We ran SevenNet-0 (machine-learned potential) on the titanium niobium oxide TiNbO<sub>4</sub> (space group I-4m2) (-2% strain applied along the [001] axis) (remark: without LO-TO splitting) and found that its top optical phonon is 457 cm⁻¹.
We ran r2SCAN on the (010) surface of CaWO4 (space group P2/c) (ending in 2 O over Ca, from the bulk band edges) and found that its surface electron affinity is 3.6 eV.
When AuGeAs<sub>2</sub> (space group I-42d) is calculated with r2SCAN, the reflectance (450 nm) is 34 %, the reflectance (550 nm) is 37 %, the reflectance (633 nm) is 43 % and the reflectance (650 nm) is 45 %.
When the neutral gallium vacancy in intermetallic CaRuGa<sub>2</sub> (space group Pnma) (μ_Ga at the Ga-rich limit) is calculated with r2SCAN, the defect formation energy is 2.2 eV.